- body-centered tetragonal Sn in #139: r²SCAN unit-cell volume (2 atoms) 54.44 Å³, volume per atom 27.22 Å³
- Co3Si in Fm-3m: DFT-LDA unit cell volume (16 atoms) 161.7 Å³, volume per atom 10.10 Å³